DFT results

1. LuMg(100)/GeAsSe(001) interface: r²SCAN+rVV10 minimum distance across the interface d_min 2.60 Å, interface dipole potential -2.00 eV
2. InAl4Sb5 (Imm2): r²SCAN+rVV10 shear modulus G 30.0 GPa, elastic modulus (E) 76.1 GPa, Poisson's ratio ν 0.27, D_calc 4.57 g/cm^3, bulk modulus of elasticity 54.8 GPa, universal anisotropy 0.47
3. CrFe3P4 (Pm): DFT (r2SCAN) chromium 3d density of states at the Fermi energy per eV per chromium atom 0.76, iron 3d density of states at the Fermi energy per eV per iron atom 0.61, phosphorus 3p density of states at the Fermi energy per eV per phosphorus atom 0.078
4. Cu₂CoBr₅ (Cm, #8): r²SCAN+U+rVV10 calculated energy gap Eg in the insulating spin channel 2.27 eV
5. cubic perovskite SrSiO₃, Va_Si center: r²SCAN with HSE06 band edges charge-state transition level (4-/3-) referenced to the VBM 1.99 eV, charge-state transition level (4-/3-) under the CBM 2.72 eV
6. AgNiCl₄ (P2/m, #10): r²SCAN+U+rVV10 shifted to the HSE06 gap calculated E_onset − Eg 0.24 eV, energy at which direct absorption first reaches 10 per micrometre 1.18 eV, direct contribution to the absorption coefficient at 589 nm 6.2 per μm, ideal solar conversion efficiency of a 0.5 micron thick PV cell without phonon-assisted absorption 24.4 %
7. Ba2InSbAs (P21/m): r²SCAN+rVV10 unscreened Drude plasma energy 1.53 eV, minimum unscreened plasma energy over polarizations 1.07 eV, energy of the lowest-lying plasmon 10.28 eV, solar absorptance of an opaque sample 66 %, T_vis of a 10 nm film 41 %, hyperbolic spectral bandwidth Δ(ħω) 0.03 eV
8. Mn₃TeO₆ (R3̄, #148): r²SCAN+U constant-volume specific heat (Cv, 298 K) 0.503 kJ/(kg K)
9. Ba2LaZnTe2 (P-3m1): DFT (r2SCAN) incompressibility 31 GPa
10. Na₅Cu₇O₆ (Immm, #71): hybrid DFT (HSE06) magnetization M 0.00 Bohr magnetons per atom
11. Sc₆CoAl₂ (P6̄2m, #189): DFT (r2SCAN) volume dependence of the magnetic moment, ∂ln m/∂ln V 0.54, bulk modulus of elasticity 73.6 GPa
12. Sr₂ZnPdO₅ (Cmc2₁, #36), La_Sr center, site 4a at 0 0.13 0.37, in equilibrium with the phases into which the crystal would decompose: r²SCAN with HSE06 band edges (remark: further charges may be stable) ΔHf (EF = E_VBM + Eg/2) -0.24 eV
13. Hf3ZrO8 (I-42m), Al on Hf's site, site 2a at 0 0 0: r²SCAN with HSE06 band edges charge-state transition level (-/+) referenced to the VBM 1.38 eV, charge-state transition level (-/+) under the CBM 4.77 eV
14. HoS(100)/Co₂MnSi(110) interface: r²SCAN+rVV10 separation work 2.17 J m-2, minimum distance across the interface d_min 2.61 Å, junction contact potential -2.26 eV
15. YMg₃Co (P2₁/m, #11): DFT (r2SCAN) yttrium 4d density of states at the Fermi energy per eV per yttrium atom 0.73, cobalt 3d density of states at the Fermi energy per eV per cobalt atom 0.93
16. NaPuI₄ (C2/m, #12): r²SCAN+rVV10 shifted to the HSE06 gap long-wavelength index of refraction 1.93, optical dielectric constant 3.72, real part of the complex refractive index at 589 nm 1.98, optical birefringence (λ → ∞) 0.068, Δn at 589 nm 0.079, Abbe number 22
17. Pb₂CeMnO₆ (C2/m, #12): r²SCAN+U convex hull distance ΔE_hull 119 meV/atom, D_calc 8.54 g/cm^3
18. La₂AuN (Pnma, #62): r²SCAN+rVV10 E_f -1.16 eV atom⁻¹
19. Rb₃NaU₃S₈ (R3̄m, #166): r²SCAN+rVV10 normalized first moment of the occupied S 3p projected density of states about the VBM -2.82 eV
20. Fe(110) on Si3N4(0001) (β-silicon nitride structure): r²SCAN+rVV10 (remark: this method failed its lab check) ideal work of separation (W_sep) 2.81 J m-2, work of adhesion Wad (at most 2γ_metal) 2.81 J m-2, wetting angle θ 91 °
21. GdLi₂Au₃ (P4/mmm, #123): PBEsol+SOC DOS near EF (about ±0.2 eV) 0.553 states/eV per atom, highest spin moment of any atom 6.774 μ_B, maximum on-site orbital magnetic moment (absolute value) 0.071 μ_B
22. Ag₂MgP₂S₆ (C2/c, #15): r²SCAN and r²SCAN+rVV10 optical dielectric constant 5.81, ionic contribution to the dielectric constant 4.59, refractive index (RI) 2.41, birefringence Δn 0.407, below-bandgap Fresnel reflectance 0.171, αel 33.6 Å³ per formula unit
23. Pb₂CdNpO₆ (P2₁/c, #14): DFT (r2SCAN) cell volume per atom 15.2 Å³/atom
24. BaMg₂(PO₄)₂ (R3̄, #148), at 600 K: DFT (r2SCAN) v_median of heat carriers along the axis of largest κ 2.3 km s⁻¹, median relaxation time of heat-carrying phonons along the highest-κ direction 0.90 ps
25. Mg4Zr3 (I4/mmm): DFT (r2SCAN) density of states at the Fermi level 0.61 per eV per atom
26. GaSi₆₄ (P4̄3m, #215): DFT (r2SCAN) stiffness matrix element C11 152 GPa, stiffness matrix element C12 67.2 GPa, stiffness matrix element C44 66.0 GPa
27. Au4In2Bi3 (C2/m): r²SCAN+rVV10 real part of the relative permittivity at 633 nm -16, optical dielectric constant (imaginary part, 633 nm) 23
28. SrSnOTe (Pnma, #62), at 600 K: r²SCAN+rVV10 upper cut-off frequency enclosing 50% of the integrated spectral thermal conductivity κ(ω) for 100 nm grains 34 cm^-1, upper cut-off frequency enclosing 90% of the integrated spectral thermal conductivity κ(ω) for 100 nm grains 136 cm^-1
29. Sr₂PtCmO₆ (P2₁/c, #14): DFT (r2SCAN) average net Bader charge per Sr atom 1.62 e, average net Bader charge per Pt atom 1.72 e, average QTAIM charge on Cm 2.15 e, average net Bader charge per O atom -1.19 e
30. 4H SiC(101̄0) with an AgGaSe₂(103) overlayer: r²SCAN+rVV10 with HSE06 band edges valence band discontinuity ΔEv (positive if higher in the film) 1.05 eV, conduction band discontinuity ΔEc (positive if higher in the film) -0.703 eV
31. Ho₂O₂Se(0001) with a NaCl(100) overlayer, lattice match 2: r²SCAN+rVV10 with HSE06 band edges (remark: 4f levels left out) valence band discontinuity ΔEv (positive if higher in the film) -2.80 eV, conduction band discontinuity ΔEc (positive if higher in the film) 0.926 eV
32. YSc2N3 (P-3m1), S on N's site, site 1b at 0 0 0.5: r²SCAN with HSE06 band edges charge-state transition level (0/+) referenced to the VBM 0.91 eV, charge-state transition level (0/+) under the CBM 0.00 eV